First-principles data

L12 Ag3In, Ni dopant on an Ag site (Ni_{Ag}), 8.33% Ni / HSEsol / average DOS within approximately ±0.4 eV of the Fermi level 0.270 states/eV per atom
Mg2PdNi (P4/mmm), Co dopant on a Ni site (Co_{Ni}), 12.5% Co / LDA / average DOS within approximately ±0.4 eV of the Fermi level 0.413 states/eV per atom
SrRh2Ga2 (I4/mmm), neutral Ga vacancy, 25-atom cell / r2SCAN+SOC / average DOS within approximately ±0.4 eV of the Fermi level 0.339 states/eV per atom
La6AsPSe4 (C2/m) / OFR2 / average DOS within approximately ±0.4 eV of the Fermi level 0.514 states/eV per atom
Ir2Ni3Cu3Al8 (P4mm), neutral Cu vacancy defect (Vac_{Cu}) (next to 8 Al, 5 Cu and 1 Ni), 32-atom cell / r2SCAN+SOC / average DOS within approximately ±0.4 eV of the Fermi level 0.348 states/eV per atom
ScRuAl5 (P4/mmm), Co dopant on a Ru site (Co_{Ru}), 1 in 4 / vdW-DF3-opt2 / average DOS within approximately ±0.4 eV of the Fermi level 0.365 states/eV per atom
Sr3NbFe2O9 (P-3m1), neutral Fe vacancy, 45-atom cell / r2SCAN+rVV10 / average DOS within approximately ±0.4 eV of the Fermi level 0.037 states/eV per atom / degree of spin polarisation around E_F 43.22 % / M_tot per cell 19 μ_B / largest atomic spin magnetic moment 3.773 μ_B
Hf2ZrPbSe8 (P3m1) / vdW-DF2 / average DOS within approximately ±0.4 eV of the Fermi level 0.274 states/eV per atom